First-principles data

Na2CdSiO4 (I-42m) by the RPA on the volume (on PBEsol's orbitals) => volume by the RPA 13.60 Å³ per atom
LaGaIn2O6 (R-3, #148) by SevenNet-l3i5 (machine-learned potential) => bulk modulus 117 GPa
trirutile Fe2TeO6 by r2SCAN+U => shear modulus 101 GPa, Young's modulus 260 GPa, Poisson ratio 0.29, density 5.72 g/cm³, hydrostatic bulk modulus 200 GPa, universal anisotropy index 1.1
CaYPdPt (Amm2, #38) by r²SCAN => interband ε2 (0.5 eV) 25, interband ε2 (0.75 eV) 28, interband ε2 (1 eV) 15, interband ε2 (1.25 eV) 23, interband ε2 (1.5 eV) 24, interband ε2 (2 eV) 14
MoPd4Pt (P2/m, #10) by r²SCAN => elastic constant (C11) 355 GPa, elastic constant (C12) 165 GPa, elastic constant (C13) 138 GPa, elastic constant (C22) 359 GPa, elastic constant (C23) 129 GPa, elastic constant (C33) 374 GPa
Y3InO (P1, #1) by r2SCAN+rVV10 => plasma frequency 1.31 eV, rms Fermi velocity 1.96 ×10⁵ m/s, resistivity times mean free path 59.7 ×10⁻¹⁶ Ω m², lowest plasma frequency 1.12 eV, highest plasma frequency 1.48 eV, resistivity times mean free path along best axis 50.9 ×10⁻¹⁶ Ω m²
PdAu (R-3m, #166), (10-11) slab by r²SCAN => surface energy 1.50 J/m2
BaSr2Ge3O9 (P-1, #2), at 600 kelvin by r²SCAN => lattice thermal conductivity (a) 1.0 W/(m K), lattice thermal conductivity (b) 1.0 W/(m K), lattice thermal conductivity (c) 1.1 W/(m K)